First-principles data

Task: estimate the r2SCAN+rVV10 result for monoclinic Mg$_{2}$GaPN$_{4}$ (Pc, monoclinic).
Answer: total spin moment 0.00 μB/formula unit

Q: What does DFT (r2SCAN) give for Re3Os (P63/mmc)?
A: The total spin moment is 0.00 μB/formula unit.

Q: What does r2SCAN+rVV10 give for BaGe2Cl6 (P-3)?
A: The total spin moment is 0.00 μB/formula unit.

Task: estimate the r2SCAN+U result for trigonal TlMgNpCl$_{6}$ (P$\bar{3}$1c, trigonal).
Answer: total spin moment 4.00 μB/formula unit

Task: estimate the r2SCAN+rVV10 result for monoclinic Fe$_{2}$CuAuP$_{2}$ (Cm, monoclinic) (remark: the magnetic order is undecided).
Answer: total spin moment 1.15 μB/formula unit

Q: What does optB88-vdW give for orthorhombic GdMnO$_{3}$?
A: The total spin moment is 3.0 μB/formula unit.

Q: What does DFT (LDA) give for rhombohedral MgCuPI (R3m, rhombohedral)?
A: The total spin moment is 0.00 μB/formula unit.

Q: What does DFT (r2SCAN) give for rhombohedral Zr$_{5}$Ge$_{4}$ (R3, rhombohedral)?
A: The total spin moment is 0.00 μB/formula unit.

Q: What does r2SCAN+rVV10 give for monoclinic CsTlBr$_{4}$ (P2$_{1}$/c, monoclinic)?
A: The total spin moment is 0.00 μB/formula unit.

Task: estimate the DFT (r2SCAN) result for monoclinic Nb$_{5}$C$_{2}$ (C2/c, monoclinic).
Answer: total spin moment 0.00 μB/formula unit

Task: estimate the DFT (r2SCAN) result for L11 PtCu (R$\bar{3}$m, rhombohedral).
Answer: total spin moment 0.00 μB/formula unit

Q: What does DFT (PBEsol) give for Ni6Al (R-3) (remark: another spin order may be lower)?
A: The total spin moment is 0.96 μB/formula unit.

Task: estimate the DFT (r2SCAN) result for tetragonal KCu$_{2}$Se$_{2}$ (I4/mmm, tetragonal).
Answer: total spin moment 0.00 μB/formula unit

Q: What does DFT (r2SCAN) give for orthorhombic Ti$_{11}$VO$_{24}$ (Pmm2, orthorhombic) (remark: another spin order may be lower)?
A: The total spin moment is 1.00 μB/formula unit.

Task: estimate the r2SCANh result for tetragonal CuOsO$_{3}$ (I4$_{1}$22, tetragonal).
Answer: total spin moment 0.00 μB/formula unit

Task: estimate the hybrid DFT (HSE06) result for tetragonal HfVN$_{2}$ (P4/mmm, tetragonal) (remark: doubtful; another spin order may be lower).
Answer: total spin moment 2.10 μB/formula unit

Task: estimate the DFT (PBEsol) result for hexagonal MnB$_{2}$ (P6/mmm, hexagonal).
Answer: total spin moment 0.00 μB/formula unit

Task: estimate the r2SCAN+D3(BJ) result for orthorhombic UO$_{2}$Br (Cmcm, orthorhombic) (remark: other calculations of this phase find no net moment).
Answer: total spin moment 1.0 μB/formula unit

Task: estimate the DFT (r2SCAN) result for trigonal RhZnAl$_{2}$ (P$\bar{3}$m1, trigonal).
Answer: total spin moment 0.00 μB/formula unit

Task: estimate the DFT (r2SCAN) result for K2TlFeO4 (I-4) (remark: not the ground state).
Answer: total spin moment 5.00 μB/formula unit

Task: estimate the r2SCAN+rVV10 result for rhombohedral NaInI$_{2}$ (R$\bar{3}$m, rhombohedral).
Answer: total spin moment 0.00 μB/formula unit

Q: What does DFT (r2SCAN) give for IrV2O6 (P42/mnm)?
A: The total spin moment is 1.00 μB/formula unit.

Task: estimate the DFT (r2SCAN) result for tetragonal MgBe(SeO$_{4}$)$_{2}$ (P$\bar{4}$, tetragonal).
Answer: total spin moment 0.00 μB/formula unit

Task: estimate the PBE0 result for triclinic CuWO$_{4}$ (P$\bar{1}$, triclinic) (remark: in its own antiferromagnetic order).
Answer: total spin moment 0.00 μB/formula unit

Q: What does DFT (r2SCAN) give for orthorhombic CdFe$_{2}$OTe$_{3}$ (Pmc2$_{1}$, orthorhombic)?
A: The total spin moment is 0.00 μB/formula unit.

Task: estimate the DFT (r2SCAN) result for YV6Sn6 (P6/mmm).
Answer: total spin moment 0.00 μB/formula unit

Task: estimate the DFT (r2SCAN) result for tetragonal Cu$_{2}$FeF$_{6}$ (P4$_{2}$/mnm, tetragonal) (remark: another spin order may be lower).
Answer: total spin moment 6.00 μB/formula unit

Task: estimate the DFT (r2SCAN) result for CoGa5(BO3)6 (P-1).
Answer: total spin moment 0.00 μB/formula unit

Q: What does DFT (LDA) give for Fe3P (I-4)?
A: The total spin moment is 4.46 μB/formula unit.

Q: What does r2SCAN+rVV10 give for tetragonal BaLaH$_{3}$O (P4/nmm, tetragonal)?
A: The total spin moment is 0.00 μB/formula unit.

Task: estimate the DFT (r2SCAN) result for TbRhP (P-6m2) (remark: 4f moments left out).
Answer: total spin moment 0.00 μB/formula unit

Q: What does hybrid DFT (HSE06) give for rhombohedral Cs$_{3}$Cu$_{3}$As$_{2}$ (R$\bar{3}$m, rhombohedral)?
A: The total spin moment is 0.00 μB/formula unit.